compound & space group & functional & result \\
\hline
GeSiN$_2$O & #8 & PET-OMat-S (machine-learned potential) & unit cell volume 261.2 Å³; number of formula units Z 4 \\
NiCo$_2$Fe & #123 & SevenNet-l3i5 (machine-learned potential) & unit cell volume (Z = 1) 41.33 Å³ \\
V$_9$S$_{11}$ & #12 & r²SCAN & cell volume V (Z = 2) 715.2 Å³; volume per atom 17.88 Å³ \\
AuBa$_2$N & #166 & r2SCAN+D4 & volume of the unit cell (hexagonal axes, 12 atoms) 334.7 Å³ \\
Cu$_2$AuPd & #160 & N12 & volume of the unit cell (hexagonal axes, 12 atoms) 169.1 Å³ \\
AgScSe$_2$ & #166 & rVV10 & conventional cell volume (hexagonal axes, 12 atoms) 272.0 Å³ \\
Ta2VC3 & C2/m & GGA-PBEsol & unit cell volume (24 atoms) 247.0 Å³; volume per atom 10.29 Å³ \\
Tl$_6$SeI$_4$ & #128 & r2SCAN+rVV10 & unit-cell volume 807.6 Å³; number of atoms in the cell 22; volume per atom 36.71 Å³ \\
Y2AgMg & Fm-3m & GGA-PBEsol & volume of the conventional unit cell (Z = 4) 393.4 Å³ \\
InSc$_3$Se$_6$ & #146 & r²SCAN & volume of the conventional unit cell (hexagonal axes) 740.4 Å³; number of formula units Z 3; volume per atom 24.68 Å³ \\
Nb$_2$CN & #194 & GGA-PBEsol & unit cell volume 87.85 Å³; number of formula units Z 2 \\
C$_{10}$H$_4$Cl$_4$O$_2$ & #88 & r2SCAN+rVV10 & volume of the unit cell 2314 Å³; number of atoms in the cell 160 \\